Sr$_2$HgNpO$_6$ [C2/m, #12] by DFT (r2SCAN) -> electron density of states mass 3.1 m_e, effective density of conduction states at 300 K 1.3e+20 per cm³, distance to the next conduction band of its spin 0.29 eV, hole mass 3.1 m_e, hole density of states mass 5.2 m_e, effective density of valence states at 300 K 3e+20 per cm³
LaAuOTe [P4/nmm, #129] by DFT (r2SCAN) -> electron density of states mass 0.28 m_e, effective density of conduction states at 300 K 3.7e+18 per cm³, distance to the next conduction band 0.63 eV, hole mass 0.46 m_e, hole density of states mass 1.3 m_e, effective density of valence states at 300 K 3.8e+19 per cm³
NaMgSb [P4/nmm, #129] by r2SCAN+rVV10 -> electron density of states mass 1.1 m_e, effective density of conduction states at 300 K 2.9e+19 per cm³, distance to the next conduction band 0.00 eV, hole mass 0.47 m_e, hole density of states mass 2.6 m_e, effective density of valence states at 300 K 1.1e+20 per cm³
Ca$_5$CdSe$_6$ [C2/m, #12] by r2SCAN+rVV10 -> electron density of states mass 0.36 m_e, effective density of conduction states at 300 K 5.3e+18 per cm³, distance to the next conduction band 1.40 eV, hole mass 1.1 m_e, hole density of states mass 2.0 m_e, effective density of valence states at 300 K 6.9e+19 per cm³